DFT results

linear response in r2SCAN predicts that hafnium lead carbide (space group P6_3/mmc, No. 194) has a total EPC strength of 0.41.
r2SCAN meta-GGA gives Zn3Pt12Ge (space group P4/mmm, No. 123) a DOS at EF with SOC of 0.88 per eV per atom.
r2SCAN+rVV10 gives Ni3Cd2Si (space group R-3m, No. 166) an average volume per atom of 13.4 A^3/atom.
HSE06 hybrid DFT predicts that the neutral nitrogen interstitial (N_i) in MoTa8 (space group I4/mmm, No. 139) (periodic cell with 27 atoms) (remark: doubtful) has an electronic density of states near the Fermi level (within about 0.4 eV) of 0.840 states/eV per atom.
GGA-PBEsol predicts that In2ZnCo6Sc3 (space group C2/m, No. 12) has an incompressibility of 148 GPa.
HSE06 + spin-orbit coupling gives electrons in Ga2Ag2Te3Se (space group C2, No. 5) a thermopower S with 1e+18 carriers/cm³ at 600 K of -300 μV/K, a thermopower S with 1e+19 carriers/cm³ at 600 K of -131 μV/K and a thermopower S with 1e+20 carriers/cm³ at 600 K of -54 μV/K.
r2SCAN meta-GGA gives AgLiF4 (space group C2/c, No. 15) a hole effective mass along b of 2.0 m_0, a hole eff. mass (30° from [101]) of 4.0 m_0 and a hole eff. mass (14° from [10−1]) of 4.6 m_0.
r2SCAN+rVV10 gives C28H30N4O4 (space group P-1, No. 2) an effective hole mass mh parallel to [1−11] of 1.6 m_0.
r2SCAN + spin-orbit coupling predicts that Hf2SeS3 (space group P-3m1) has an electronic band gap at the r2SCAN+SOC level of 1.00 eV.
r2SCAN+rVV10 gives HoCu4Al8 (space group I4/mmm) a relative area of the {001} form in the equilibrium morphology of 1.4 %.
r2SCAN meta-GGA gives Pt2LaGeSb (space group P2_1/m, No. 11) an average volume per atom of 21.1 A^3/atom.
HSE06 + spin-orbit coupling predicts that holes in ordered GeTe0.5Se0.5 (space group Pm, No. 6) has a peak relaxation-time-normalized power factor at room temperature with S at least 100 μV K⁻¹ in absolute value of 1.7 ×10¹⁰ W/(m K² s) and a peak relaxation-time-normalized power factor at 600 K with S at least 100 μV K⁻¹ in absolute value of 43 ×10¹⁰ W/(m K² s).
r2SCAN meta-GGA gives AgRhCa3 (space group Fmmm, No. 69) an absorption cross section per unit volume of a small sphere in water from 400 to 700 nm of 33 μm²/μm³ and an absorption cross section per unit volume of a small sphere in water from 700 to 1350 nm of 6.6 μm²/μm³.
DFT-LDA gives Ag substituting for Cu (6-fold site) in ScCu5 (space group P6/mmm) (1 in 30) (remark: doubtful: it includes the strain energy of another functional's geometry) an energy of substitution of 0.37 eV.
r2SCAN+rVV10 with HSE06 band edges gives SrHg(110) deposited on InSb(110) (remark: this method failed a lab check: a barrier's change between two metals on one substrate) an n-type SBH of -0.181 eV and a p-type SBH of 0.270 eV.
r2SCAN meta-GGA gives oxygen interstitial at the NiSi(010)/Si(001) interface (sheet concentration of 1.69×10¹⁴ atoms/cm²) (remark: another sort of site lies lower; an idealized interface; this method failed its lab check) an electron Schottky barrier height of 0.48 eV and a p-type Schottky barrier height of 0.30 eV.
PET-OMat-S (machine-learned potential) gives Mo3B4 (space group Immm) (on the lattice of Ta3B4) (remark: without LO-TO splitting) an ω_max(Γ) of 668 cm^-1.
r2SCAN+U gives CoLaF5 (space group C2/c, No. 15) a modulus of the cobalt nuclear quadrupole coupling e²Qq/h of 89.9 MHz and a highest-frequency Co NQR line of 18.4 MHz.
r2SCAN+rVV10 shifted to the HSE06 gap predicts that PmNa2RbI6 (space group R3, No. 146) (remark: 4f levels left out) has a threshold energy for direct absorption of 1 per micrometer of 4.40 eV, a computed absorption onset relative to the band gap of 0.03 eV, a threshold energy for direct absorption of 10 per micrometer of 4.42 eV, a direct optical absorption coefficient α at λ = 589 nm of 0.00 per μm and a maximum theoretical PV efficiency for a 0.5-micrometer-thick absorber (direct absorption only) of 0.0 %.
PBE0 predicts that the fluorine-tin pair (F_O–Sn_Si) in quartz (silica) (space group P3_221, No. 154) (remark: the host may rearrange around F_O(0)) has a binding energy Eb ((F_O–Sn_Si)^{0} formed from F_O^{0} + Sn_Si^{0}, > 0 is attractive) of 2.27 eV.
WC gives AgRhIr2 (space group Pmm2, No. 25) an electronic density of states near the Fermi level (within about 0.2 eV) of 1.058 states/eV per atom and a mean carrier speed at the Fermi energy of 3.424 10⁵ m/s.
vdW-DF-C09 gives a (110)-oriented surface of AlV3 (space group Fm-3m, No. 225) (8.5 Å thick film) an E_vac − EF of 4.43 eV.
r2SCAN meta-GGA gives CaIr2In3 (space group Cmcm) an optical reflectivity R at 450 nm of 40 %, an optical reflectivity R at 550 nm of 48 %, an optical reflectivity R at 633 nm of 51 % and an optical reflectivity R at 650 nm of 50 %.
r2SCAN meta-GGA gives Mg2Ag3SbO6 (space group P3_112, No. 151) a convex hull distance ΔE_hull of 0.0 meV per atom, a cohesive energy Ec of 4.25 eV atom⁻¹, a ρ_calc of 6.32 g/cm^3 and a formation energy E_f calculated with spin–orbit coupling (SOC) of -1.612 eV atom⁻¹.
r2SCAN+rVV10 gives MnCuTlTe2Se (space group P2_1/m, No. 11) an average atomic basin volume of thallium from Bader analysis of 28.8 Å3, an average atomic basin volume of copper from Bader analysis of 14.1 Å3, an average atomic basin volume of manganese from Bader analysis of 11.8 Å3, an average atomic basin volume of tellurium from Bader analysis of 34.1 Å3 and an average atomic basin volume of selenium from Bader analysis of 26.8 Å3.
r2SCAN meta-GGA predicts that Sn2Ga3Ni5 (space group Cmcm, No. 63) has an absorption cross section per unit volume of a small sphere in water from 400 to 700 nm of 18 μm²/μm³ and an absorption cross section per unit volume of a small sphere in water from 700 to 1350 nm of 7.3 μm²/μm³.
r2SCAN meta-GGA gives Ta2ZrGe3 (space group P2_1/c, No. 14) a D(EF) of 0.36 per eV per atom.
r2SCAN+U+rVV10 gives Mn2HgRb3Cl9 (space group P-3m1, No. 164) a mean Bader charge on rubidium atoms of 0.89 e, a mean Bader charge on mercury atoms of 0.97 e, a mean Bader charge on manganese atoms of 1.47 e and a mean Bader charge on chlorine atoms of -0.73 e.
HSE06 hybrid DFT predicts that GaAlP2O8 (space group Cm, No. 8) (with the lattice vectors of AlGaV2O8) has a computed minimum direct band gap of 3.838 eV.
r2SCAN meta-GGA gives In2Sr2Ge3 (space group C2/m, No. 12) a bulk resistivity times mean free path along the axis where the product is largest of 85.0 ×10⁻¹⁶ Ω m².
r2SCAN meta-GGA gives ZnMnAlS4 (space group Imma) (at 300 K) a third-order force as a percentage of the second-order force for classical thermal displacements of 19, a percentage share of four-phonon interactions in the scattering of heat-conducting phonons of 5 and a coherence contribution to lattice thermal conductivity in percent of 5.
r2SCAN meta-GGA gives a dilute V solute in hexagonal GaPtMn (space group P6_3/mmc, No. 194) (remark: it replaces Mn; with a chemical potential of -0.53 eV for the replaced atom) a solution energy relative to the elemental solute of -0.45 eV.